AgMg2Sr in Cmcm, No. 63
functional: r2SCAN
ρ(300 K): 16.0 μΩ cm

Na3SbO3 in I-43m, No. 217, N on the O site, in the growth that favours it most
functional: r²SCAN with HSE06 band edges
remark: further charges may be stable
E_form at the VBM (q = 0): 2.70 eV
E_form at the VBM (q = -1): 4.61 eV

Sc8AsP3Te4 in R-3m, No. 166, on the lattice of Sc8AsP3Se4
functional: HISS
computed energy gap: 0.00 eV

chalcopyrite MgGeAs2(110)/cubic GaAs(110) junction
functional: r²SCAN+rVV10
W_sep: 1.57 J/m2
minimum distance across the interface: 2.41 angstrom
interfacial dipole: -0.24 eV